{"compound": "BaZnAl3", "space_group": "I-4m2, No. 119", "method": "r2SCAN+D4+SOC", "unit cell volume (Z = 2) [Å³]": 228.6}
{"compound": "GaAlAsSb", "space_group": "P3m1, No. 156", "method": "PBE", "cell volume V (4 atoms) [Å³]": 106.7}
{"compound": "Al3BN4", "space_group": "Cm, No. 8", "method": "LDA", "cell volume V (16 atoms) [Å³]": 145.3}
{"compound": "ZnS2O5", "space_group": "Pbcn, No. 60", "method": "MACE-MPA-0 (machine-learned potential)", "remark": "doubtful: it relaxed to a cell whose proportions differ from the given one's by over 8%", "cell volume V (Z = 4) [Å³]": 437.1, "volume per atom [Å³]": 13.66}
{"compound": "V3Ag", "space_group": "Cmmm, No. 65", "method": "LDA", "cell volume V (8 atoms) [Å³]": 108.0, "volume per atom [Å³]": 13.50}
{"compound": "Ga2GeO5", "space_group": "Pnnm", "method": "r2SCAN+U", "conventional cell volume (Z = 4) [Å³]": 391.4, "volume per atom [Å³]": 12.23}
{"compound": "La2In2SeS5", "space_group": "Cm, No. 8", "method": "r2SCAN+D3(BJ)", "unit cell volume [Å³]": 551.4, "number of formula units Z": 2}
{"compound": "MnBe5Te6", "space_group": "Cm, No. 8", "method": "r2SCAN", "volume of the unit cell (24 atoms) [Å³]": 577.4}
{"compound": "CsHf8Nb8Si16Sb9Te7", "space_group": "Cm, No. 8", "method": "r2SCAN+rVV10", "unit-cell volume [Å³]": 2233, "number of formula units Z": 2}
{"compound": "CuBiTe3", "space_group": "Cmc21, No. 36", "method": "PBEsol", "conventional cell volume [Å³]": 626.2, "number of atoms in the cell": 20, "volume per atom [Å³]": 31.31}
{"compound": "YCuS2", "space_group": "R-3m, No. 166", "method": "PBEsol", "cell volume (hexagonal axes) [Å³]": 297.1, "number of formula units Z": 3}
{"compound": "bcc gold", "method": "AM05", "unit cell volume (2 atoms) [Å³]": 33.89}
{"compound": "Sn3CuO4", "space_group": "Amm2, No. 38", "method": "vdW-DF3-opt2", "cell volume [Å³]": 281.3, "number of formula units Z": 2}
{"compound": "Zr3Ag", "space_group": "Pm-3m, No. 221", "method": "PET-OMat-S (machine-learned potential)", "volume of the conventional unit cell [Å³]": 85.80, "number of formula units Z": 1}
{"compound": "Sr2SnRuO6", "space_group": "I4/m, No. 87", "method": "r2SCAN", "volume of the conventional unit cell [Å³]": 257.1, "number of atoms in the cell": 20, "volume per atom [Å³]": 12.86}
{"compound": "LuZr2C2N", "space_group": "I4/mmm, No. 139", "method": "r2SCAN", "unit cell volume (Z = 2) [Å³]": 157.4}
{"compound": "YCoSi", "space_group": "P4/nmm", "method": "r2SCAN", "volume of the conventional unit cell [Å³]": 104.0, "number of atoms in the cell": 6, "volume per atom [Å³]": 17.33}
{"compound": "InGa2AlSb4", "space_group": "Amm2, No. 38", "method": "PET-MAD-S 1.6 (machine-learned potential)", "unit cell volume [Å³]": 488.9, "number of formula units Z": 2}
{"compound": "NiTa2O6 (nickel tantalate)", "space_group": "P42/mnm, No. 136", "method": "r2SCAN", "unit-cell volume (Z = 2) [Å³]": 203.0}
{"compound": "TiSn2NbSe8", "space_group": "P3m1, No. 156", "method": "BEEF-vdW", "cell volume [Å³]": 321.2, "number of atoms in the cell": 12}
{"compound": "Hg4As3P5", "space_group": "P1, No. 1", "method": "r2SCAN", "cell volume V [Å³]": 297.0, "number of formula units Z": 1}
{"compound": "ZrRu3C", "space_group": "Pm-3m, No. 221", "method": "HSE06", "unit-cell volume [Å³]": 66.25, "number of atoms in the cell": 5}
{"compound": "RuNiP", "space_group": "F-43m, No. 216", "method": "SevenNet-0 (machine-learned potential)", "unit cell volume (Z = 4) [Å³]": 158.5}
{"compound": "CrNb2CN2", "space_group": "Imm2, No. 44", "method": "PBEsol", "conventional cell volume [Å³]": 120.3, "number of atoms in the cell": 12, "volume per atom [Å³]": 10.02}
{"compound": "Al5PAs2Sb2", "space_group": "R3m, No. 160", "method": "LDA", "cell volume (hexagonal axes) [Å³]": 732.0, "number of formula units Z": 3}
{"compound": "Mg2SiGeP4", "space_group": "I-4", "method": "r2SCAN", "unit cell volume (16 atoms) [Å³]": 343.2}
{"compound": "Zr3Fe2Co", "space_group": "P4/mmm, No. 123", "method": "PBEsol", "unit-cell volume [Å³]": 92.04, "number of atoms in the cell": 6}
{"compound": "AlB2P3", "space_group": "P3m1, No. 156", "method": "PBEsol", "cell volume [Å³]": 85.49, "number of formula units Z": 1}
{"compound": "Ta6NbC7", "space_group": "R-3m, No. 166", "method": "SCAN", "volume of the unit cell (hexagonal axes) [Å³]": 462.5, "number of atoms in the cell": 42}
{"compound": "Nd3Cu3Sb4", "space_group": "I-43d, No. 220", "method": "r2SCAN+rVV10", "unit cell volume [Å³]": 912.4, "number of formula units Z": 4, "volume per atom [Å³]": 22.81}
{"compound": "IrSb3", "space_group": "Im-3", "method": "HSEsol", "cell volume V [Å³]": 780.2, "number of atoms in the cell": 32}
{"compound": "Sb3S3O2", "space_group": "I4/mmm", "method": "SevenNet-0+D3(BJ) (machine-learned potential)", "volume of the conventional unit cell [Å³]": 603.7, "number of formula units Z": 4}